PdTiSe₄ (space group P2/m)
functional: r2SCAN+rVV10
compression modulus: 35 GPa

Y$_{2}$Ag$_{7}$Al$_{3}$ (space group P2/m)
functional: r2SCAN
compression modulus: 97 GPa